Simulation summary

Task: estimate the r²SCAN result for Mg3Zr2 (space group R-3m) (remark: metallic, and in good metals electrons carry most of the heat).
Answer: bulk/shear modulus ratio 3.05, speed of sound (longitudinal) 4.66 km s⁻¹, sound velocity vT (shear mode) 2.22 km s⁻¹, mean acoustic wave velocity 2.50 km s⁻¹, ΘD 261 K and κph,min 0.62 W m⁻¹ K⁻¹

Q: What does r2SCAN+rVV10 give for C4H7K3O12P2 (space group P-1)?
A: The bulk/shear modulus ratio is 2.64, the speed of sound (longitudinal) is 3.84 km s⁻¹, the sound velocity vT (shear mode) is 1.93 km s⁻¹, the mean acoustic wave velocity is 2.16 km s⁻¹, the ΘD is 282 K and the κph,min is 0.82 W m⁻¹ K⁻¹.

Q: What does r²SCAN give for ZnSO4·H2O (space group C2/c)?
A: The bulk/shear modulus ratio is 2.21, the speed of sound (longitudinal) is 5.43 km s⁻¹, the sound velocity vT (shear mode) is 2.89 km s⁻¹, the mean acoustic wave velocity is 3.23 km s⁻¹, the ΘD is 448 K and the κph,min is 1.4 W m⁻¹ K⁻¹.

Task: estimate the r²SCAN result for ZnSiP (space group C2/m).
Answer: bulk/shear modulus ratio 1.77, speed of sound (longitudinal) 5.82 km s⁻¹, sound velocity vT (shear mode) 3.30 km s⁻¹, mean acoustic wave velocity 3.67 km s⁻¹, ΘD 409 K and κph,min 0.97 W m⁻¹ K⁻¹

Task: estimate the r2SCAN+rVV10 result for BaSrAgBi (space group F-43m).
Answer: bulk/shear modulus ratio 1.69, speed of sound (longitudinal) 3.01 km s⁻¹, sound velocity vT (shear mode) 1.73 km s⁻¹, mean acoustic wave velocity 1.92 km s⁻¹, ΘD 176 K and κph,min 0.34 W m⁻¹ K⁻¹

Q: What does r²SCAN give for Cu5SiSb (space group P4/mmm) (remark: metallic, and in good metals electrons carry most of the heat)?
A: The bulk/shear modulus ratio is 2.76, the speed of sound (longitudinal) is 4.84 km s⁻¹, the sound velocity vT (shear mode) is 2.39 km s⁻¹, the mean acoustic wave velocity is 2.68 km s⁻¹, the ΘD is 331 K and the κph,min is 0.92 W m⁻¹ K⁻¹.

Task: estimate the r²SCAN result for Ca2Ru7O18 (space group P-1).
Answer: bulk/shear modulus ratio 2.20, speed of sound (longitudinal) 5.93 km s⁻¹, sound velocity vT (shear mode) 3.16 km s⁻¹, mean acoustic wave velocity 3.53 km s⁻¹, ΘD 465 K and κph,min 1.3 W m⁻¹ K⁻¹

Q: What does r2SCAN+rVV10 give for BaZnS2 (space group Pnma)?
A: The bulk/shear modulus ratio is 2.01, the speed of sound (longitudinal) is 4.53 km s⁻¹, the sound velocity vT (shear mode) is 2.48 km s⁻¹, the mean acoustic wave velocity is 2.76 km s⁻¹, the ΘD is 283 K and the κph,min is 0.63 W m⁻¹ K⁻¹.

Q: What does r²SCAN give for BiP5 (space group P21/m) (remark: metallic, and in good metals electrons carry most of the heat)?
A: The bulk/shear modulus ratio is 1.49, the speed of sound (longitudinal) is 4.42 km s⁻¹, the sound velocity vT (shear mode) is 2.63 km s⁻¹, the mean acoustic wave velocity is 2.91 km s⁻¹, the ΘD is 308 K and the κph,min is 0.68 W m⁻¹ K⁻¹.

Q: What does r2SCAN+rVV10 give for La2GaSe (space group Cmcm) (remark: metallic, and in good metals electrons carry most of the heat)?
A: The bulk/shear modulus ratio is 1.92, the speed of sound (longitudinal) is 4.16 km s⁻¹, the sound velocity vT (shear mode) is 2.31 km s⁻¹, the mean acoustic wave velocity is 2.57 km s⁻¹, the ΘD is 251 K and the κph,min is 0.53 W m⁻¹ K⁻¹.

Task: estimate the r²SCAN result for Y3Rh2B2N3 (space group I4/mmm) (remark: metallic, and in good metals electrons carry most of the heat).
Answer: bulk/shear modulus ratio 1.93, speed of sound (longitudinal) 6.95 km s⁻¹, sound velocity vT (shear mode) 3.85 km s⁻¹, mean acoustic wave velocity 4.29 km s⁻¹, ΘD 541 K and κph,min 1.5 W m⁻¹ K⁻¹

Q: What does r2SCAN+rVV10 give for C5H6S4 (space group C2/c)?
A: The bulk/shear modulus ratio is 2.42, the speed of sound (longitudinal) is 3.17 km s⁻¹, the sound velocity vT (shear mode) is 1.64 km s⁻¹, the mean acoustic wave velocity is 1.84 km s⁻¹, the ΘD is 233 K and the κph,min is 0.65 W m⁻¹ K⁻¹.

Task: estimate the r2SCAN+rVV10 result for Ca3YSb2 (space group Immm) (remark: metallic, and in good metals electrons carry most of the heat).
Answer: bulk/shear modulus ratio 1.43, speed of sound (longitudinal) 4.53 km s⁻¹, sound velocity vT (shear mode) 2.73 km s⁻¹, mean acoustic wave velocity 3.02 km s⁻¹, ΘD 287 K and κph,min 0.57 W m⁻¹ K⁻¹

Q: What does r²SCAN give for Ba3ScRhO6 (space group R-3c)?
A: The bulk/shear modulus ratio is 2.05, the speed of sound (longitudinal) is 5.43 km s⁻¹, the sound velocity vT (shear mode) is 2.95 km s⁻¹, the mean acoustic wave velocity is 3.29 km s⁻¹, the ΘD is 394 K and the κph,min is 1.0 W m⁻¹ K⁻¹.

Q: What does r2SCAN+rVV10 give for MgHPO3·6H2O (space group R3)?
A: The bulk/shear modulus ratio is 3.02, the speed of sound (longitudinal) is 5.68 km s⁻¹, the sound velocity vT (shear mode) is 2.72 km s⁻¹, the mean acoustic wave velocity is 3.06 km s⁻¹, the ΘD is 450 K and the κph,min is 1.5 W m⁻¹ K⁻¹.

Task: estimate the r²SCAN result for La2MgPd3Ge4 (space group P-4m2) (remark: metallic, and in good metals electrons carry most of the heat).
Answer: bulk/shear modulus ratio 2.40, speed of sound (longitudinal) 4.57 km s⁻¹, sound velocity vT (shear mode) 2.37 km s⁻¹, mean acoustic wave velocity 2.65 km s⁻¹, ΘD 290 K and κph,min 0.70 W m⁻¹ K⁻¹

Task: estimate the r²SCAN result for Y2Au3Zn4Ga (space group P-4m2) (remark: metallic, and in good metals electrons carry most of the heat).
Answer: bulk/shear modulus ratio 5.05, speed of sound (longitudinal) 3.63 km s⁻¹, sound velocity vT (shear mode) 1.44 km s⁻¹, mean acoustic wave velocity 1.63 km s⁻¹, ΘD 182 K and κph,min 0.51 W m⁻¹ K⁻¹

Task: estimate the r²SCAN result for Cs2RbFe(CN)6 (space group P21/c).
Answer: bulk/shear modulus ratio 3.01, speed of sound (longitudinal) 2.89 km s⁻¹, sound velocity vT (shear mode) 1.39 km s⁻¹, mean acoustic wave velocity 1.56 km s⁻¹, ΘD 164 K and κph,min 0.39 W m⁻¹ K⁻¹

Task: estimate the r²SCAN result for BaRuZn2Ga (space group P4/mmm) (remark: metallic, and in good metals electrons carry most of the heat).
Answer: bulk/shear modulus ratio 2.26, speed of sound (longitudinal) 4.30 km s⁻¹, sound velocity vT (shear mode) 2.27 km s⁻¹, mean acoustic wave velocity 2.54 km s⁻¹, ΘD 265 K and κph,min 0.61 W m⁻¹ K⁻¹

Task: estimate the r²SCAN result for La2AgZn4Ga3 (space group P-4m2) (remark: metallic, and in good metals electrons carry most of the heat).
Answer: bulk/shear modulus ratio 1.86, speed of sound (longitudinal) 4.38 km s⁻¹, sound velocity vT (shear mode) 2.45 km s⁻¹, mean acoustic wave velocity 2.73 km s⁻¹, ΘD 300 K and κph,min 0.70 W m⁻¹ K⁻¹

Q: What does r²SCAN give for La2Au4ZnBi (space group P-3m1) (remark: metallic, and in good metals electrons carry most of the heat)?
A: The bulk/shear modulus ratio is 4.20, the speed of sound (longitudinal) is 3.03 km s⁻¹, the sound velocity vT (shear mode) is 1.29 km s⁻¹, the mean acoustic wave velocity is 1.45 km s⁻¹, the ΘD is 150 K and the κph,min is 0.37 W m⁻¹ K⁻¹.

Task: estimate the r²SCAN result for double half-Heusler Ti2FeNiSb2 (space group I-42d).
Answer: bulk/shear modulus ratio 1.85, speed of sound (longitudinal) 5.87 km s⁻¹, sound velocity vT (shear mode) 3.29 km s⁻¹, mean acoustic wave velocity 3.66 km s⁻¹, ΘD 424 K and κph,min 1.0 W m⁻¹ K⁻¹

Q: What does r2SCAN+U give for triple perovskite barium cobalt niobate?
A: The bulk/shear modulus ratio is 1.90, the speed of sound (longitudinal) is 6.23 km s⁻¹, the sound velocity vT (shear mode) is 3.46 km s⁻¹, the mean acoustic wave velocity is 3.86 km s⁻¹, the ΘD is 479 K and the κph,min is 1.3 W m⁻¹ K⁻¹.

Task: estimate the r²SCAN result for Cu2SeS (space group P-4m2) (remark: metallic, and in good metals electrons carry most of the heat).
Answer: bulk/shear modulus ratio 5.54, speed of sound (longitudinal) 4.45 km s⁻¹, sound velocity vT (shear mode) 1.70 km s⁻¹, mean acoustic wave velocity 1.93 km s⁻¹, ΘD 216 K and κph,min 0.62 W m⁻¹ K⁻¹